First-principles data

Pb3S2Te in C2/c, No. 15 / DFT (PBEsol) / volume of the unit cell 677.1 Å³ / number of atoms in the cell 24
KMgP in P4/nmm / DFT (PBEsol) / volume of the unit cell (6 atoms) 147.1 Å³
zirconium telluride ZrTe2 in C2/m, No. 12 / DFT (PBEsol) / cell volume V (18 atoms) 526.1 Å³
magnesium silver scandium telluride MgAgScTe3 in Cm, No. 8 / DFT (PBEsol) / cell volume 395.8 Å³ / number of formula units Z 2
WSiC2 in R3m / DFT (PBE) / cell volume V (hexagonal axes) 141.1 Å³ / number of atoms in the cell 12
Cl3CsFITh in Pnma, No. 62 / r2SCAN+rVV10 / cell volume V (28 atoms) 1032 Å³ / volume per atom 36.87 Å³
cotunnite HfO2 / DFT (r2SCAN) / unit cell volume (12 atoms) 117.3 Å³
intermetallic Ag2CuAl2 in R3m, No. 160 / DFT (r2SCAN) / volume of the conventional unit cell (hexagonal axes) 232.9 Å³ / number of formula units Z 3
MnP-type GePt / DFT (r2SCAN) / conventional cell volume 131.3 Å³ / number of atoms in the cell 8
CuLiMgS4Sn in I-4, No. 82 / DFT (r2SCAN) / cell volume V 340.5 Å³ / number of atoms in the cell 16 / volume per atom 21.28 Å³
LuO3Sb in R3m, No. 160 / hybrid DFT (HSE06) / unit cell volume (hexagonal axes, 15 atoms) 255.2 Å³
yttrium manganese oxide YMn7O12 in Im-3, No. 204 / DFT (r2SCAN) / unit cell volume (Z = 2) 405.6 Å³
thallium chromium oxide Tl4Cr8O25 in Cm, No. 8 / r2SCAN+U / unit cell volume 1173 Å³ / number of atoms in the cell 74
intermetallic YGa3Al2 in P-3m1, No. 164 / DFT (PBEsol) / unit-cell volume (6 atoms) 109.1 Å³
gadolinium indium oxide Gd3In5O12 in Ia-3d, No. 230 / PET-OMat-S (machine-learned potential) / unit cell volume 2312 Å³ / number of atoms in the cell 160
sodium bismuth oxide Na6Bi2O in C2/c, No. 15 / r2SCAN+rVV10 / cell volume 884.5 Å³ / number of atoms in the cell 36 / volume per atom 24.57 Å³
intermetallic Mg6CoNi2 in P2, No. 3 / EAM (force field) (remark: doubtful: it relaxed to a cell whose proportions differ from the given one's by over 8%) / unit-cell volume 345.1 Å³ / number of atoms in the cell 18 / volume per atom 19.17 Å³
Cl5FGaTl in P1, No. 1 / DFT (PBEsol) / cell volume 176.3 Å³ / number of atoms in the cell 8 / volume per atom 22.04 Å³
intermetallic TaTiCo6 in Pmm2, No. 25 / DFT (PBEsol) / unit-cell volume (Z = 1) 92.09 Å³
Ag5PdSe5 in C2/m / DFT (r2SCAN) / cell volume 466.6 Å³ / number of atoms in the cell 22
cesium cobalt rhodium sulfide Cs2CoRhS4 in Imm2, No. 44 / DFT (PBEsol) / cell volume V 428.3 Å³ / number of atoms in the cell 16
beryllium lead sulfide Be2PbS3 in P-3m1, No. 164 / PET-MAD-S 1.6 (machine-learned potential) / unit cell volume (6 atoms) 98.16 Å³
intermetallic SrCu2In2 in I4/mmm, No. 139 / hybrid DFT (HSE06) / cell volume 226.7 Å³ / number of atoms in the cell 10 / volume per atom 22.67 Å³
barium lead magnesium fluoride BaPbMgF6 in I4mm, No. 107 / DFT (r2SCAN) / volume of the conventional unit cell (18 atoms) 257.6 Å³